Formula & Space group & System & Method & Remark & Result & experiment \\
\hline
Ru (10-11)/ML SnO contact & - & - & r²SCAN+rVV10 & - & W_ad (unrelaxed) 1.992 J m-2; interlayer spacing at the contact 2.239 angstrom; contact work function 5.093 eV; change in E_vac after adding the 2D layer -1.091 eV & - \\
orthorhombic ordered Cs0.25K0.5Li0.25H & Cmcm & - & r²SCAN shifted to the HSE06 gap & - & direct absorption onset at α = 1 μm⁻¹ 4.44 eV; calculated absorption threshold measured from the band-gap energy 0.05 eV; direct absorption onset at α = 10 μm⁻¹ 4.78 eV; absorption coefficient at 589 nm from direct transitions 0.00 per μm; maximum theoretical PV efficiency for a 0.5-micrometer-thick absorber (direct absorption only) 0.0 % & - \\
monoclinic CoTeBr & C2/m & two-dimensional crystal, N = 5 layers & rVV10 & - & cleavage energy 0.4 J m-2 & - \\
LiGaBr4 & P21/c & (13-3) surface, ending in 0.5 Br (out of LiGaBr4) over half a plane of LiGaBr4, LiGaBr3.5 (out of LiGaBr4) and LiGaBr4, from the bulk band edges & r²SCAN+rVV10 & - & surface ionization potential 7.5 eV & - \\
triclinic Gd8Si4O19 & P1 & neutral V_{Si} defect, Si-rich chemical potentials & r²SCAN & - & E_form 0.4 eV & - \\
hexagonal Sn3Sc2La3 & P6_3/mcm & - & r²SCAN & - & unscreened plasma frequency 1.61 eV; RMS Fermi velocity 2.32 ×10⁵ m/s; ρ_0 × λ 49.3 ×10⁻¹⁶ Ω m²; plasma frequency along the direction where it is lowest 1.43 eV; ħω_p (max) 1.91 eV; figure of merit ρλ along the optimal transport axis 38.3 ×10⁻¹⁶ Ω m² & - \\
La3Au9Sn2 & Immm & - & r²SCAN & - & reflectance at 450 nm 49 %; reflectance at 550 nm 61 %; reflectance at 633 nm 65 %; reflectance at 650 nm 66 % & - \\
AgZnGaS$_{3}$ & Cm, No. 8 & samarium substituting for silver, growth conditions most conducive to defect formation & r²SCAN with HSE06 band edges & further charges may be stable & energy of formation for net charge +2 with the electron chemical potential at the VBM 0.47 eV; energy of formation for net charge 0 with the electron chemical potential at the VBM 3.58 eV & - \\
tetragonal TiScO & P4/nmm & - & r²SCAN & - & logarithmic volume derivative of the magnetic moment 2.24; bulk modulus B 147 GPa & - \\
diamond cubic silicon & - & (V_{Si}–Sb_{Si}) defect complex & HSE & - & binding energy of the complex for Fermi energy at the valence band edge (energy cost of separating the pair) 0.67 eV; binding energy of the complex for Fermi energy at mid-gap (energy cost of separating the pair) 1.29 eV; binding energy of the complex for neutral pair from neutral constituents (energy cost of separating the pair) 1.86 eV & - \\
monoclinic CrLi2P2O7 & P2_1 & - & r²SCAN+U shifted to the HSE06 gap & - & refractive index n (λ → ∞) 1.56; clamped-ion dielectric permittivity ε(∞) 2.42; 589 nm refractive index 1.57; Δn (long-wavelength limit) 0.016; Δn(589 nm) 0.017; Abbe value 72 & - \\
Na4B2O5 & C2/c & - & r²SCAN & - & root mean square displacement (RMSD) of Na along the crystallographic a axis at 298 K 0.109 angstrom; √⟨u_b²⟩ of Na at 298 K 0.108 angstrom; square root of the c-axis mean-square displacement (MSD) of Na at 298 K 0.122 angstrom; root mean square displacement (RMSD) of B along the crystallographic a axis at 298 K 0.080 angstrom; √⟨u_b²⟩ of B at 298 K 0.086 angstrom; square root of the c-axis mean-square displacement (MSD) of B at 298 K 0.095 angstrom & - \\
tetragonal Sn3NiSr & I4mm & - & r²SCAN & - & electron-phonon coupling strength 0.33; percentage of the electron-phonon coupling constant λ from the three lowest branches 28 %; SC transition temperature (Tc) 0.00 K; superconducting Tc from anisotropic theory 0.00 K; electronic heat capacity coefficient renormalised by electron-phonon coupling 5.6 mJ/(K² mol of formula units); DOS at E_F summed over both spin channels 0.35 per eV per atom & superconducting temperature = 5 K \\
rhombohedral U3BiRb3Se8 & R-3m & - & r²SCAN+rVV10 & - & DOS at E_F with SOC 0.26 per eV per atom & - \\
rhombohedral In2YNaCl6 & R3 & keeping the NaScIn2Cl6 lattice & GW (G0W0@HSE06) & - & calculated lowest direct band-gap energy E_dir 5.737 eV & - \\
tetragonal BiTaTi & P4/nmm & - & r²SCAN+rVV10 & - & average partial charge on titanium by Bader partitioning 0.96 e; average partial charge on tantalum by Bader partitioning -0.37 e; average partial charge on bismuth by Bader partitioning -0.59 e & - \\